DFT results

[r2SCAN+U] SrFeIrO6 (P312): constant-volume heat capacity (Cv, 50 K) = 32.4 J/(mol K), constant-volume heat capacity (Cv, 100 K) = 76.5 J/(mol K), constant-volume heat capacity (Cv, 200 K) = 138.6 J/(mol K), constant-volume heat capacity (Cv, 298 K) = 172.8 J/(mol K), constant-volume heat capacity (Cv, 600 K) = 208.8 J/(mol K), constant-volume heat capacity (Cv, 1000 K) = 218.7 J/(mol K)
[PBEsol+DMFT] Fe₂Gd₂Mn (Immm, No. 71), at a pressure of 7.5 GPa: electronic heat capacity coefficient = 19.920 mJ/(mol K²)
[PBEsol+DMFT] Cu₂PdTi₂Zn₂ (R3̄m, No. 166), (101̄1) surface plane, film thickness 3.6 Å: electronic heat capacity coefficient = 36.785 mJ/(mol K²)
[r2SCAN+rVV10] CePu₂Rb₂S₆ (C2/m, No. 12): E above hull = 19 meV per atom, crystal binding energy relative to isolated atoms = 4.87 eV/atom, electronic density of states at the Fermi level N(E_F) = 0.92 per eV per atom, bare Sommerfeld coefficient = 23.8 mJ/(mol K²), ρ_calc = 4.89 g/cc, formation energy with SOC = -1.976 eV/atom